{"formula": "KAlTe2", "sg": "Immm", "xc": "AM05", "remark": "doubtful: it includes the strain energy of another functional's geometry", "E − E(C2/c) [meV/atom]": 48.62}